* Ga4SnSb2Te in I-42m: HSE06+D3 unit cell volume 450.2 Å³, number of formula units Z 2, volume per atom 28.14 Å³
* KInSe$_{2}$ in C2/c: AM05 volume of the unit cell (Z = 16) 2076 Å³
* B20 NiSi in P2$_{1}$3: PET-OMAD-S (machine-learned potential) unit cell volume (8 atoms) 89.32 Å³
* HgNiSe$_{2}$ in I4/mcm: r2SCAN+rVV10 volume of the unit cell 347.0 Å³, number of atoms in the cell 16, volume per atom 21.69 Å³
* CuAg4Zn4 in I4/mmm: PBEsol unit-cell volume (18 atoms) 265.9 Å³, volume per atom 14.77 Å³
* Ta5Pd in Cmmm: r²SCAN unit cell volume (12 atoms) 208.7 Å³
* Pt$_{5}$Ni$_{3}$Ge$_{2}$Si$_{6}$ in Pm: PBE unit cell volume 234.5 Å³, number of formula units Z 1
* Nb$_{6}$PbSi in Pm$\bar{3}$: r²SCAN volume of the unit cell 145.2 Å³, number of atoms in the cell 8
* Mg$_{2}$Al$_{3}$In$_{3}$ in C222: LDA conventional cell volume 320.7 Å³, number of formula units Z 2
* Na$_{2}$LiAs$_{3}$S$_{6}$ in P2/m: PET-MAD-S 1.6 (machine-learned potential) volume of the unit cell (12 atoms) 218.3 Å³
* PbRuF$_{6}$ in P$\bar{1}$: r²SCAN unit cell volume (8 atoms) 124.0 Å³
* Al$_{2}$B$_{2}$N$_{3}$As in Amm2: PBE volume of the unit cell (16 atoms) 202.1 Å³, volume per atom 12.63 Å³
* VWP2 in Pmc21: PBEsol conventional cell volume (8 atoms) 108.7 Å³
* LaY4Mg5 in P4/mmm: r²SCAN unit cell volume (10 atoms) 284.6 Å³
* Sn$_{2}$SSe$_{3}$ in C2: PBEsol volume of the conventional unit cell 710.2 Å³, number of formula units Z 4, volume per atom 29.59 Å³
* Kr in Fm-3m: HSE06+D3 cell volume V 218.2 Å³, number of atoms in the cell 4
* Ag$_{2}$Hg$_{3}$S$_{4}$ in I222: r²SCAN unit cell volume (Z = 2) 461.5 Å³, volume per atom 25.64 Å³
* In$_{2}$O$_{3}$ in P6/mmm: PBE cell volume V 84.38 Å³, number of formula units Z 1, volume per atom 16.88 Å³
* Ca2AlNO2 in Cmc21: PBEsol unit cell volume (24 atoms) 347.7 Å³
* ZrTa$_{2}$Tc$_{2}$Os in P$\bar{3}$m1: r²SCAN cell volume V 98.58 Å³, number of formula units Z 1
* La$_{3}$Sn$_{7}$ in Cmmm: PBE cell volume V 576.6 Å³, number of atoms in the cell 20
* ZrTiO4 in Pmn21: PBE cell volume (12 atoms) 142.5 Å³
* fluorite TiO2 in Fm-3m: PBE cell volume (Z = 4) 112.6 Å³, volume per atom 9.379 Å³
* RuNi$_{2}$AgAl$_{4}$ in R$\bar{3}$m: PBE volume of the unit cell (hexagonal axes) 325.2 Å³, number of formula units Z 3, volume per atom 13.55 Å³
* TiCu3 in Pmmn: PBEsol unit cell volume (Z = 2) 99.34 Å³
* CoCu$_{2}$Sn$_{2}$ in P$\bar{6}$m2: HSE06 cell volume V 80.45 Å³, number of atoms in the cell 5
* La$_{2}$ScFeO$_{6}$ in R$\bar{3}$: MACE-MPA-0 (machine-learned potential) cell volume V (hexagonal axes) 388.9 Å³, number of atoms in the cell 30
* Al3GaO6 in R3: PET-OMat-S (machine-learned potential) volume of the unit cell (hexagonal axes, 30 atoms) 272.2 Å³
* Ti$_{2}$Co$_{3}$Ag$_{2}$ in R3m: SevenNet-l3i5 (machine-learned potential) unit cell volume (hexagonal axes, 21 atoms) 307.3 Å³, volume per atom 14.63 Å³
* Cu6MgOF11 in P1: r2SCAN+U volume of the conventional unit cell 232.0 Å³, number of atoms in the cell 19
* BaLi$_{4}$As$_{2}$ in R$\bar{3}$m: PET-OMat-S (machine-learned potential) cell volume (hexagonal axes) 439.2 Å³, number of atoms in the cell 21
* LaAu$_{7}$O$_{12}$ in Im$\bar{3}$: MACE-MPA-0 (machine-learned potential) unit cell volume (Z = 2) 521.0 Å³